Computed values

| formula | space group | system | theory | result |
|---|---|---|---|---|
| V(BF4)F | C2/c | - | r²SCAN+U | atomic volume 13.1 Å³/atom |
| orthorhombic LaNiSi | Cmce, orthorhombic | (111) surface, NSP calculation | r²SCAN+rVV10 | E_vac − EF 3.03 eV |
| B2 ScMg | - | - | isotropic Eliashberg theory in PBEsol | superconducting Tc within the isotropic approximation to Eliashberg theory 0.0 K |
| Ga3AlO6 | R3 | - | r²SCAN, with polar phonons by Feynman's polaron | mp* (large electron polaron) 0.383 mₑ |